Calculated properties

C9H8CuN4O3 (#2) / r²SCAN+rVV10 / net magnetization 0.04 μB/atom
CaLaNiZn (Amm2) / r²SCAN / Vzz(Zn) 4.44 ×10²¹ V/m² / ηQ(Zn) 0.49 / modulus of the zinc nuclear quadrupole coupling e²Qq/h 13.1 MHz / highest pure quadrupole resonance frequency of zinc 3.77 MHz
Ag2Se2O7 (#14) / HSE06 / computed bandgap energy 1.98 eV
CuMg2Cl6 (#12) / r²SCAN+U+rVV10 / Néel point 5.1 K / TMF 18 K / θCW 13 K / magnon energy bandwidth 19 meV / max. magnon speed 1.6 km s⁻¹
Ba2MgAg3Al4 (#115) / r²SCAN / density of states at the Fermi level 0.63 per eV per atom
PdRhSe4 (#10) / r²SCAN+rVV10 / second-order elastic constant C46 -4.3 GPa
La2Ru3Si5 (#72) / r²SCAN / ħω_p 1.63 eV / Fermi-surface rms average of vF 2.74 ×10⁵ m/s / product of electrical resistivity ρ and carrier mean free path λ 56.1 ×10⁻¹⁶ Ω m² / minimum plasma frequency 1.39 eV / highest plasma frequency ωp in any direction 2.01 eV / product of resistivity and electron mean free path along the most favourable axis 43.3 ×10⁻¹⁶ Ω m²
NbC (niobium carbide) (#187), +0.8% uniaxial deformation along [0001] / SevenNet-0 (machine-learned potential) / ΔE vs. the undeformed cell 1.097 meV/atom / uniaxial stress (+ tensile, − compressive) 3.699 GPa
AuInSe2 (#121) / r²SCAN+rVV10 / distance to the convex hull 16 meV/atom / atomization energy per atom 3.39 eV/atom / ρ 7.04 g cm⁻³ / formation enthalpy with spin-orbit coupling -0.417 eV/atom
CaHo2Zn3 (#123), (103) facet / r²SCAN / electron work function 3.50 eV
K5Na3Cl8 (#166) / r²SCAN+rVV10 / mh (∥ ab) 3.7 m0 / effective hole mass along the crystallographic c axis 3.7 m0
Mn2Ga5 (#127), (100) facet, d_slab = 8.7 Å / PBEsol+DMFT / largest lasting magnetic moment of any d shell in the paramagnetic regime 3.416 μB / maximum equal-time d-shell moment 3.581 μB
BaAs2S4 (#9) / r²SCAN+rVV10 / 5p orbital population per Ba atom (occupied states) 6.0 / band center ε_5p − E_VBM of occupied Ba states -12.26 eV / 4s orbital population per As atom (occupied states) 1.8 / band center ε_4s − E_VBM of occupied As states -10.14 eV / 4p orbital population per As atom (occupied states) 2.7 / 3p orbital population per S atom (occupied states) 4.7
titanium dioxide(B) / r²SCAN with HSE06 band edges / p-type doping limit above the VBM 1.67 eV / n-type doping limit below the CBM -0.53 eV
K2Li2SeTe (#99) / MS-PBEl / electron effective mass m* 0.31 m0
La3Ir2Pt2Ge4 (#71) / r²SCAN / incompressibility 128 GPa